Simulation summary

Ba3Ge4Ta6O26 (P-62m), ion: O, by: vacancy, directions: 3; r2SCAN (on a learned potential's structures, which DFT didn't relax again where its forces were small, with any size correction from that potential's own relaxations) (remark: here with no correction for the supercell's size); 3D percolation barrier for vacancy-mediated O migration: 3.09 eV